Calculated properties

Within PET-OMAD-S (machine-learned potential), Al₂PAs (space group Pm) is found to have a unit cell volume of 259.6 Å³ and a number of formula units Z of 3. Within HSE06+D3, PtSSe (space group Cm) is found to have a unit cell volume (24 atoms) of 472.1 Å³ and a volume per atom of 19.67 Å³. Within r²SCAN+U, NaNiCo₃O₈ (space group C2/m) is found to have a unit-cell volume (26 atoms) of 304.2 Å³. Sr₂Ag₃Al (space group Cm) was studied in DFT (r2SCAN), where its volume of the conventional unit cell equals 304.3 Å³, its number of atoms in the cell equals 12 and its volume per atom equals 25.36 Å³. SrBi2O6 (space group P-31m) was studied in SCAN+rVV10, where its unit cell volume (Z = 1) equals 143.0 Å³. Within r²SCAN+rVV10, BiAlRuTe₅ (space group P-3m1) is found to have a conventional cell volume (Z = 2) of 469.1 Å³. Sc₃Ru₂Al (space group P4/mmm) was studied in optPBE-vdW, where its unit cell volume equals 106.0 Å³, its number of atoms in the cell equals 6 and its volume per atom equals 17.67 Å³. Within DFT-PBEsol, PdNi₃ (space group Pmmm) is found to have a unit cell volume (4 atoms) of 46.13 Å³ and a volume per atom of 11.53 Å³. Within DFT (r2SCAN), AcLaTl₂TeSe₃ (space group Pm) is found to have a volume of the unit cell of 280.1 Å³ and a number of formula units Z of 1. Within RPBE, PtPd₄RuSi₃ (space group Pm) is found to have a cell volume V (9 atoms) of 133.7 Å³ and a volume per atom of 14.85 Å³. Li₂Ni₂(SO₄)₃ (space group Cc) was studied in r²SCAN+U, where its volume of the conventional unit cell (Z = 4) equals 852.7 Å³. CaMg2CdTe3Se (space group C2/m) was studied in PET-OMat-S (machine-learned potential), where its volume of the unit cell (16 atoms) equals 441.9 Å³.